First-principles data

Q: What does r2SCAN give for SrLa3Al8 (R3m)?
A: The unit-cell volume (hexagonal axes, Z = 3) is 812.9 Å³.

Q: What does r2SCAN give for Sn2Zn2As3P (C2)?
A: The unit cell volume is 393.1 Å³ and the number of formula units Z is 2.

Q: What does r2SCAN+D4 give for NH5P2 (C2/c)?
A: The cell volume V is 376.3 Å³ and the number of formula units Z is 4.

Task: estimate the PBE result for Ti2CN (P4/mmm).
Answer: volume of the conventional unit cell (4 atoms) 39.44 Å³ and volume per atom 9.861 Å³

Q: What does PBEsol give for Ni3Ru3GeSi5 (P4mm)?
A: The volume of the unit cell is 148.7 Å³, the number of formula units Z is 1 and the volume per atom is 12.39 Å³.

Task: estimate the PBEsol result for ZrPbO3 (Pnma).
Answer: cell volume (20 atoms) 278.7 Å³

Task: estimate the PBE+U result for ZnTiFeO4 (P4122).
Answer: cell volume V 320.9 Å³ and number of atoms in the cell 28

Q: What does AM05 give for W3Al2 (C2/m)?
A: The unit-cell volume is 153.0 Å³ and the number of atoms in the cell is 10.

Task: estimate the HSE06 result for VNa2RbO4 (I-42m).
Answer: unit cell volume 255.3 Å³ and number of formula units Z 2

Q: What does HSE06 give for TiZr2 (I4/mmm)?
A: The cell volume is 126.2 Å³ and the number of atoms in the cell is 6.

Task: estimate the SG4 result for Ge4SeTe3 (Cm).
Answer: volume of the conventional unit cell 392.1 Å³ and number of formula units Z 2

Task: estimate the r2SCAN result for Ir12Sc2P7 (P-6).
Answer: volume of the unit cell (21 atoms) 305.6 Å³

Task: estimate the PBEsol result for SrMgF4 (P4/mmm).
Answer: unit cell volume 77.69 Å³, number of formula units Z 1 and volume per atom 12.95 Å³

Q: What does MACE-MPA-0 (machine-learned potential) give for Ga2InP2Sb (I-4m2)?
A: The unit cell volume is 308.7 Å³ and the number of formula units Z is 2.

Task: estimate the PBEsol result for TiRu2Ni (P4/mmm).
Answer: unit-cell volume (Z = 1) 51.71 Å³

Task: estimate the r2SCAN result for InNi4Au (Cmmm).
Answer: unit cell volume 156.6 Å³ and number of formula units Z 2

Q: What does PET-OMAD-S (machine-learned potential) give for beta-AgI?
A: The conventional cell volume (4 atoms) is 135.1 Å³.

Task: estimate the PBEsol result for Ni2Pt2Co3Fe3 (Pm).
Answer: volume of the conventional unit cell 118.2 Å³ and number of atoms in the cell 10

Task: estimate the r2SCAN result for AgIn2AsS2 (I-4m2).
Answer: conventional cell volume (Z = 2) 310.9 Å³

Q: What does MACE-MPA-0 (a learned potential that was trained on PBE), at its own relaxed structure and not DFT's give for brucite MgO2H2 (P-3m1)?
A: The unit cell volume (5 atoms) is 42.25 Å³.

Q: What does r2SCAN give for InSO3H (P-1)?
A: The volume of the unit cell (Z = 2) is 152.0 Å³.

Task: estimate the HSE06+D3 result for Ni2SeBr2 (P-3m1).
Answer: unit cell volume 99.95 Å³, number of atoms in the cell 5 and volume per atom 19.99 Å³

Task: estimate the PBEsol result for Rb3KSeTe (R3m).
Answer: unit cell volume (hexagonal axes, 18 atoms) 804.7 Å³

Task: estimate the r2SCAN+rVV10 result for PuCs2Cl6 (P-3m1).
Answer: unit cell volume 282.8 Å³, number of formula units Z 1 and volume per atom 31.42 Å³

Task: estimate the vdW-DF3-opt1 result for Ag5Nb (P4/mmm).
Answer: volume of the conventional unit cell (6 atoms) 100.9 Å³

Q: What does HSE06 give for AlMg2LiSe4 (I-42m)?
A: The cell volume (16 atoms) is 398.9 Å³.

Task: estimate the r2SCAN result for BaSr2Ca3 (P4/mmm).
Answer: volume of the conventional unit cell (6 atoms) 306.9 Å³

Q: What does r2SCAN give for CaCoPdSi2 (I-4m2)?
A: The cell volume (Z = 2) is 162.8 Å³.

Task: estimate the r2SCAN result for Al3IrSc6 (P2_1/m).
Answer: volume of the conventional unit cell (Z = 2) 395.0 Å³

Task: estimate the r2SCAN result for Cs2CeP2O8 (P-3).
Answer: unit-cell volume 264.4 Å³ and number of formula units Z 1

Task: estimate the PBEsol result for AuAgY2Te (P-6m2).
Answer: unit cell volume (Z = 1) 127.9 Å³

Q: What does r2SCAN+D3(BJ) give for Sn3TeSe5 (R3)?
A: The unit cell volume (hexagonal axes) is 740.7 Å³ and the number of formula units Z is 3.